{"formula": "rutile germanium(IV) oxide", "sg": "P42/mnm, no. 136", "case": "complex formed by a Ge vacancy and Ge-site Sb", "xc": "PBE0", "(2-/3-) level relative to the valence band maximum [eV]": 2.29}
{"formula": "indium titanate", "sg": "Pnma, no. 62", "case": "interstitial Ti", "xc": "hybrid DFT (HSE06)", "remark": "further charges may be stable", "(4+/3+) level relative to the valence band maximum [eV]": 3.17, "(4+/3+) level's depth below the conduction band minimum [eV]": 0.52, "(1+/0) level relative to the valence band maximum [eV]": 3.69, "(1+/0) level's depth below the conduction band minimum [eV]": 0.00}
{"formula": "Ca2Sb2S5", "sg": "P21/c", "case": "Te on Sb's site, site 4e at 0.38 0.66 0.95", "xc": "r2SCAN+rVV10 with HSE06 band edges", "remark": "further charges may be stable", "(1+/1-) level relative to the valence band maximum [eV]": 1.19, "(1+/1-) level's depth below the conduction band minimum [eV]": 0.96, "(1-/3-) level relative to the valence band maximum [eV]": 1.54, "(1-/3-) level's depth below the conduction band minimum [eV]": 0.60}
{"formula": "open-framework elemental silicon (Si24)", "sg": "Cmcm, no. 63", "case": "Li interstitial", "measured": "Si (Fd-3m): defect level below the conduction band = 0.029 eV (for Li, donor, interstitial, implanted, annealed 410 C), defect level below the conduction band = 0.03 eV (single crystal, for Li, donor, interstitial)", "xc": "hybrid DFT (HSE06)", "(1+/0) level relative to the valence band maximum [eV]": 1.00, "(1+/0) level's depth below the conduction band minimum [eV]": 0.03}
{"formula": "hydrogenated amorphous silicon, with 10% H", "case": "holes trapped by the film itself, mean across sites", "xc": "DFT (r2SCAN)", "remark": "the same calculation in HSE06 failed its lab check in oxides; a learned potential made the glass", "(1+/0) level relative to the valence band maximum [eV]": 0.05}
{"formula": "beta-Ga2O3", "sg": "C2/m", "case": "Ge on Ga's site next to N on O's site", "xc": "hybrid DFT (HSE06)", "(2+/1+) level relative to the valence band maximum [eV]": 1.06, "(2+/1+) level's depth below the conduction band minimum [eV]": 3.12, "(1+/0) level relative to the valence band maximum [eV]": 1.76, "(1+/0) level's depth below the conduction band minimum [eV]": 2.42}
{"formula": "NH4CsF2", "sg": "Pnma, no. 62", "case": "H vacancy, crystallographic site 8d, x/a = 0.17, y/b = 0.55, z/c = 0.44", "xc": "hybrid DFT (HSE06)", "remark": "further charges may be stable", "(1+/1-) level relative to the valence band maximum [eV]": 3.20, "(1+/1-) level's depth below the conduction band minimum [eV]": 4.52}
{"formula": "zircon-type yttrium vanadate", "case": "vanadium-site Mo", "xc": "DD-RSH-CAM", "remark": "further charges may be stable", "(1+/0) level relative to the valence band maximum [eV]": 4.64, "(1+/0) level's depth below the conduction band minimum [eV]": 1.67}
{"formula": "γ-BiB3O6", "sg": "P21/c", "case": "Bi vacancy", "xc": "r2SCAN with HSE06 band edges", "(2-/3-) level relative to the valence band maximum [eV]": 1.96, "(2-/3-) level's depth below the conduction band minimum [eV]": 2.97}
{"formula": "wurtzite GaN", "sg": "P63mc", "case": "Si on Ga's site next to a vacancy of N", "xc": "hybrid DFT (HSE06)", "(2+/1+) level relative to the valence band maximum [eV]": 2.28, "(2+/1+) level's depth below the conduction band minimum [eV]": 0.92, "(1+/0) level relative to the valence band maximum [eV]": 2.79, "(1+/0) level's depth below the conduction band minimum [eV]": 0.40}
{"formula": "MgGa2GeN4", "sg": "I-42m, no. 121", "case": "N-site C", "xc": "r2SCAN with HSE06 band edges", "(1+/0) level relative to the valence band maximum [eV]": 0.20, "(1+/0) level's depth below the conduction band minimum [eV]": 3.22, "(0/1-) level relative to the valence band maximum [eV]": 1.81, "(0/1-) level's depth below the conduction band minimum [eV]": 1.61}
{"formula": "LiInMo3O8", "sg": "P3m1", "case": "Mg on In's site", "xc": "hybrid DFT (HSE06)", "remark": "further charges may be stable", "(0/1-) level relative to the valence band maximum [eV]": 0.72, "(0/1-) level's depth below the conduction band minimum [eV]": 1.96}